When F at the O position in AuAsOS (P2$_1$) (2a (0.08, -0.08, 0.47)) is calculated with r2SCAN with HSE06 band edges, the number of unpaired spins in charge state +1 is 0.00, the number of unpaired spins in charge state 0 is 1 and the number of unpaired spins in charge state -1 is 0.00.

We ran r2SCAN on Ir$_3$O$_7$ (C2/c) and found that its density is 10.81 g cm⁻³, its ΔE vs. competing phases is 50 meV atom⁻¹, its atomisation energy per atom is 4.93 eV atom⁻¹ and its density of states at the Fermi level is 0.53 per eV per atom.